Computed values

Crystal, Symmetry, System, Functional, Remark, Result
CNH6F, No. 160, +1.5% biaxial strain in the (0001) plane, rVV10, -, lowest optical phonon at the zone centre (negative if imaginary) 132.0 cm⁻¹
RuB2, Pmmn, +2.25% shear strain between [001] and [100], DFT-HSE06, -, lowest optical phonon at the zone centre (negative if imaginary) 153.5 cm⁻¹
Cd1 Ge1 O4 Zn1, No. 26, -, DFT-PBEsol, -, lowest optical phonon at the zone centre (negative if imaginary) -72.02 cm⁻¹
PdIn2 intermetallic, No. 140, -0.8% biaxial strain in the (100) plane, DFT-HSE06, -, lowest optical phonon at the zone centre (negative if imaginary) 75.39 cm⁻¹
Ba1 O8 Sb2 Zr1, No. 164, on the lattice of BaZrP2O8, DFT-HSE06, -, lowest optical phonon at the zone centre (negative if imaginary) -210.6 cm⁻¹
Al2 Ba1 Se6 Si1, No. 1, -1.2% biaxial strain in the (010) plane, MACE-MPA-0 (machine-learned potential), -, lowest optical phonon at the zone centre (negative if imaginary) 43.41 cm⁻¹
ordered Cd0.2Hg0.8Se0.6Te0.4, No. 44, -, DFT-PBEsol, -, lowest optical phonon at the zone centre (negative if imaginary) 16.53 cm⁻¹
YSI, R-3m, -, r2SCAN+D3(BJ), -, lowest optical phonon at the zone centre (negative if imaginary) 51.66 cm⁻¹; mean lattice thermal conductivity at 300 K 1.913 W/(m K); lattice thermal conductivity across the c axis at 300 K 2.555 W/(m K); lattice thermal conductivity along the c axis at 300 K 0.629 W/(m K); mean lattice thermal conductivity at 300 K with a single isotope of each element 1.917 W/(m K)
Pt3Al intermetallic, No. 221, "+1.6% biaxial strain in the (110) plane, other dimensions held", DFT (LDA), -, lowest optical phonon at the zone centre (negative if imaginary) 92.67 cm⁻¹
iron disilicide, No. 140, -, DFT-PBEsol, not the ground state, lowest optical phonon at the zone centre (negative if imaginary) 224.3 cm⁻¹
Rb4PtAs2 (rubidium platinum arsenide), No. 166, -, DFT (LDA), -, lowest optical phonon at the zone centre (negative if imaginary) 42.74 cm⁻¹
Cu2 Ge1 Se3 Te1 Zn1, No. 8, -, SevenNet-l3i5 (machine-learned potential), -, lowest optical phonon at the zone centre (negative if imaginary) 55.04 cm⁻¹